Simulation summary

With r2SCAN, we obtain for CuAl2-type FeGe2 a magnetic moment of 0.00 μB/formula unit.